VWMn4 (space group F-43m, no. 216) by r2SCAN -> Vzz(V) -1.44 ×10²¹ V/m², EFG asymmetry parameter η at the V site 0.74, V quadrupolar coupling constant CQ (absolute value) 1.81 MHz, position of the highest-frequency peak in the vanadium NQR spectrum 0.366 MHz, Vzz(W) -7.35 ×10²¹ V/m², EFG asymmetry parameter η at the W site 0.34
Cs3K2AgSb2 (space group R-3m) by r2SCAN+rVV10 -> hole effective mass in the ab plane 2.2 m0, mh* along c 1.1 m0
CsPb2F5 (space group I4/mmm, no. 139) by r2SCAN+rVV10 -> effective mass of conduction electrons within the a–b plane 0.34 m0, electron mass parallel to the c-axis 0.98 m0
cubic HfC(100) on cubic BeS(100) by r2SCAN+rVV10 -> shortest interatomic distance across the interface 1.76 Å, dipole-induced potential shift at the interface -1.18 eV
C18H12FNO3 (space group P-1, no. 2) by r2SCAN+rVV10 -> number of electrons in occupied 2p states per N atom 3.3, occupied N 2p band center relative to the valence band maximum -4.75 eV, number of electrons in occupied 2p states per F atom 5.2, occupied F 2p band center relative to the valence band maximum -6.32 eV
V6CoPt (space group Pm-3, no. 200) by r2SCAN -> unscreened free-electron (Drude) plasma energy 3.22 eV, first (lowest) plasmon energy 11.68 eV, localised surface plasmon Q factor (−ε1/ε2) for 633 nm light 0.33, solar absorptivity of the opaque material 32 %, luminous transmittance T_lum for a 10 nm thin film 13 %, mean interband ε″ (800–2500 nm) 69
GaSb/InxAl1−xAs (x = 0.0625), (110) orientation, at the in-plane lattice constant of In0.5625Ga0.4375As by HSE06 with spin–orbit coupling -> CBM of In0.0625Al0.9375As relative to GaSb 0.0753 eV, VBM of GaSb relative to In0.0625Al0.9375As 1.29 eV, calculated band gap of GaSb 0.412 eV, calculated band gap of In0.0625Al0.9375As 1.78 eV
Ca3Au4Sb2 (space group C2/m, no. 12) by r2SCAN -> density of states at the Fermi level with spin-orbit coupling 0.25 per eV per atom
ScMnCo4 (space group F-43m, no. 216) by r2SCAN -> avg. Bader vol. (Sc) 10.1 Å³, avg. Bader vol. (Mn) 13.2 Å³, avg. Bader vol. (Co) 13.7 Å³
Na2PbHgBr6 (space group R3, no. 146) by r2SCAN+rVV10 -> nearest-neighbour bond length d(Hg–Br) 2.76 Å, nearest-neighbour bond length d(Na–Br) 2.87 Å, nearest-neighbour bond length d(Pb–Br) 2.95 Å
La2NiGa7 (space group I4_1md, no. 109) by r2SCAN -> unscreened free-electron (Drude) plasma energy 3.57 eV, minimum unscreened plasma energy over polarizations 3.38 eV, first (lowest) plasmon energy 13.65 eV, solar absorptivity of the opaque material 38 %, luminous transmittance T_lum for a 10 nm thin film 18 %, spectral width of the indefinite-permittivity range 0.00 eV
MgHg3Te4 (space group I-42m) by r2SCAN with spin–orbit coupling (remark: The undoped crystal's own electrons and holes change the coefficient by 10 μV/K or more up to 10¹⁸ per cm³ at 300 K, up to 10¹⁹ at 600 K and up to 10¹⁹ at 900 K, and the second set's often at heavier doping and lower temperature too. Those values, of which some even have their sign reversed, hang on the gap, and on giving electrons and holes the same relaxation time. r2SCAN usually makes a gap too narrow. HSE06 gives these bands a gap of 0.54 eV) -> Seebeck coefficient α at 300 K without doping -265 μV/K, Seebeck coefficient α at 600 K without doping -141 μV/K, Seebeck coefficient α at 900 K without doping -104 μV/K
ScAlCO (space group R-3m, no. 166) by r2SCAN -> Vzz(Al) 1.59 ×10²¹ V/m², EFG asymmetry parameter η at the Al site 0.00, Al quadrupolar coupling constant CQ (absolute value) 5.63 MHz, position of the highest-frequency peak in the aluminum NQR spectrum 1.69 MHz, Vzz(C) 0.28 ×10²¹ V/m², EFG asymmetry parameter η at the C site 0.00
La2Rh3Ir2B4 (space group Fmmm) by r2SCAN -> real dielectric function ε1(633 nm) 4.4, imaginary part of the dielectric function at 633 nm 19
MgMnVS4 (space group Imm2), at 300 K by r2SCAN -> median mean free path of heat-carrying phonons 56 nm, median vg of heat-carrying phonons 3.2 km s⁻¹, median τph (heat carriers) 15 ps
YScO3 (space group Pnma, no. 62) by r2SCAN -> 1D u_rms(Y) at 298 K 0.073 Å, 1D u_rms(Sc) at 298 K 0.063 Å, 1D u_rms(O) at 298 K 0.082 Å
ordered Cs0.5Rb1.5HgSn (space group Pm, no. 6) by r2SCAN -> ΔE_hull 2 meV atom⁻¹, cohesive energy 1.62 eV/atom, crystal density 4.95 g/cm³, SOC-corrected formation energy -0.347 eV/atom
Cs(NH3)NH2 (space group Pnma, no. 62), self-trapped electron by r2SCAN (remark: no self-trapped carrier was found) -> polaron self-trapping energy 0.00 eV
CsZnMnF6 (space group Imma, no. 74) by r2SCAN+U -> conduction-band effective mass 7.20 m0
Sc2RuIn (space group P4/mmm, no. 123) by r2SCAN -> intrinsic resistivity at 300 K 14.0 μΩ cm
NdAuO3 (space group Pbcm, no. 57) by r2SCAN -> electron mass parallel to the c-axis 1.1 m0, me* along a 8.1 m0, electron effective mass along b 9.0 m0
NiPdAs (space group P-62m), neutral Pd vacancy, Pd-rich by r2SCAN -> formation energy before relaxation 0.40 eV, ΔM_net 0.0 μ_B
InSiTe3, sheet, ε_biax = +3% in plane by HSE06 -> calculated Eg 1.43 eV
Mg6NiPd5 (space group Cmmm, no. 65) by r2SCAN -> Vzz(Ni) 0.34 ×10²¹ V/m², EFG asymmetry parameter η at the Ni site 0.31, Ni quadrupolar coupling constant CQ (absolute value) 1.32 MHz, position of the highest-frequency peak in the nickel NQR spectrum 0.673 MHz